* Mn-Ru compound Mn5Ru (space group Amm2, #38): LDA unit-cell volume (12 atoms) 127.3 Å³
* Ba2HgIn (space group Fm-3m): LDA unit cell volume 546.3 Å³, number of formula units Z 4
* cesium beryllium arsenide (CsBeAs) (space group P-6m2, #187): PBEsol conventional cell volume 76.36 Å³, number of atoms in the cell 3
* scandium gallium tungsten oxide (ScGaWO6) (space group P-31c, #163): r2SCAN+D3(BJ)-ATM unit-cell volume (18 atoms) 193.3 Å³
* TiMoS3 (space group P21/m): r²SCAN unit cell volume 169.7 Å³, number of atoms in the cell 10
* calcium palladium arsenide (Ca3Pd4As4) (space group Immm, #71): r²SCAN volume of the conventional unit cell (22 atoms) 417.6 Å³
* α-ZnP2 (space group P43212, #96): PET-OMat-S (machine-learned potential) conventional cell volume 485.1 Å³, number of atoms in the cell 24
* Sn2GeC2 (space group Imm2): PET-OMAD-S (machine-learned potential) (remark: doubtful: the cells may differ in a second way, such as a distortion that only some of them made, so their differences needn't come from the stated change) conventional cell volume 394.5 Å³, number of atoms in the cell 20
* gadolinium platinum silicide (GdPt2Si2) (space group I4/mmm, #139): MACE-MPA-0 (machine-learned potential) cell volume (Z = 2) 174.6 Å³, volume per atom 17.46 Å³
* Ga4N2PAs (space group Pm, #6): PBEsol unit-cell volume (8 atoms) 128.5 Å³, volume per atom 16.06 Å³
* Ba2TiO4 (space group I4/mmm): PBEsol unit-cell volume 211.4 Å³, number of formula units Z 2
* In (space group I4/mmm, #139): vdW-DF-cx conventional cell volume (2 atoms) 51.64 Å³
* HfVMoGa4 (space group I-4m2): PET-OMAD-S (machine-learned potential) cell volume 213.7 Å³, number of atoms in the cell 14
* BiSb3P4S4 (space group P1, #1): MACE-MPA-0+D3(BJ) (machine-learned potential) cell volume (12 atoms) 290.0 Å³
* CuPS (space group Pbcn): r²SCAN volume of the conventional unit cell 415.2 Å³, number of formula units Z 8, volume per atom 17.30 Å³
* rock-salt GeSe: PBEsol unit cell volume 172.3 Å³, number of atoms in the cell 8